cubic NaSrBi (F-43m) was studied in GGA-PBEsol (remark: doubtful), where its average ε∞ equals 7.911, its isotropic average of the lattice thermal conductivity tensor at 300 K equals 2.663 W/(m K), its average κL at 300 K (isotopically pure) equals 2.665 W/(m K) and its direction-averaged n(0) equals 2.813.

triclinic KGaF3 (P-1) was studied in r2SCAN meta-GGA, where its average ε∞ equals 2.131 and its direction-averaged n(0) equals 1.460.

orthorhombic Cs2SnBr3ClI2 (Fmm2) was studied in GGA-PBEsol (remark: doubtful), where its average ε∞ equals 4.008 and its direction-averaged n(0) equals 2.002.

KAgSnF6 (P312) was studied in DFT-LDA, where its average ε∞ equals 2.117 and its direction-averaged n(0) equals 1.455.

cubic KSrHgSb (F-43m) was studied in GGA-PBEsol (remark: doubtful), where its average ε∞ equals 19.07, its isotropic average of the lattice thermal conductivity tensor at 300 K equals 0.612 W/(m K), its average κL at 300 K (isotopically pure) equals 0.614 W/(m K) and its direction-averaged n(0) equals 4.367.

triclinic Ba4SnGeSeS7 (P1) was studied in r2SCAN meta-GGA, where its average ε∞ equals 4.657 and its direction-averaged n(0) equals 2.158.

Within r2SCAN meta-GGA, monoclinic AlSiP (Cm) is found to have an average ε∞ of 8.935 and a direction-averaged n(0) of 2.989.

Within r2SCAN+D3(BJ)-ATM, rhombohedral Ga2Sc2AlN5 (R3m) (under 6 GPa pressure) is found to have an average ε∞ of 7.796 and a direction-averaged n(0) of 2.792.

monoclinic Li2CdSnTe3Se (Cm) was studied in GGA-PBEsol (remark: doubtful), where its average ε∞ equals 8.083 and its direction-averaged n(0) equals 2.843.

Within DFT-LDA, HfRhBi (F-43m) (on the lattice of HfRhSb) (remark: doubtful) is found to have an average ε∞ of 17.58 and a direction-averaged n(0) of 4.193.

Within r2SCAN+D3(BJ), HgSc2Se2Te2 (C2) is found to have an average ε∞ of 7.074 and a direction-averaged n(0) of 2.660.

Within BLYP, AgBr (P42/mnm) (remark: doubtful) is found to have an average ε∞ of 4.039 and a direction-averaged n(0) of 2.010. As measured, AgBr (Fm-3m) has an electronic permittivity of 4.68 (low temperature) and a refractive index of 2.2318 (at 671 nm, 299 K).

Within r2SCAN meta-GGA, orthorhombic Mg2LiCuV2O8 (Amm2) is found to have an average ε∞ of 4.428 and a direction-averaged n(0) of 2.104.

Within GGA-PBEsol, rhombohedral BaPdBi2O6 (R3) (remark: doubtful) is found to have an average ε∞ of 8.448 and a direction-averaged n(0) of 2.907.

monoclinic Ba10SbP7 (C2) was studied in GGA-PBEsol (remark: doubtful), where its average ε∞ equals 10.63 and its direction-averaged n(0) equals 3.260.

tetragonal FrCs4HBr4 (I4/m) was studied in r2SCAN meta-GGA, where its average ε∞ equals 2.526, its direction-averaged n(0) equals 1.589 and its birefringence Δn (ne − no) equals 0.005.

monoclinic YAsS2 (Cm) was studied in GGA-PBEsol (remark: doubtful), where its average ε∞ equals 7.819 and its direction-averaged n(0) equals 2.796.

hexagonal KBrCl2 (P6_3/mmc) was studied in DFT-LDA, where its average ε∞ equals 2.849, its direction-averaged n(0) equals 1.688 and its birefringence Δn (ne − no) equals 0.620.

Within GGA-PBEsol, trigonal RbCsZn2P2 (P-3m1) (remark: doubtful) is found to have an average ε∞ of 8.343 and a direction-averaged n(0) of 2.888.

Within GGA-PBEsol, CsSnS3 (P-1) is found to have an average ε∞ of 5.003 and a direction-averaged n(0) of 2.237.

tetragonal LaAuOSe (P4/nmm) was studied in r2SCAN meta-GGA (remark: doubtful), where its average ε∞ equals 8.388 and its direction-averaged n(0) equals 2.896.

Within SOGGA, monoclinic KNaYScSe4 (P2/m) is found to have an average ε∞ of 6.450 and a direction-averaged n(0) of 2.540.

orthorhombic Sn4O2F2IBr (Cmm2) was studied in r2SCAN meta-GGA, where its average ε∞ equals 5.467 and its direction-averaged n(0) equals 2.338.

cubic K2YO6Br (Fm-3m) was studied in GGA-PBEsol (remark: doubtful), where its average ε∞ equals 4.327 and its direction-averaged n(0) equals 2.080.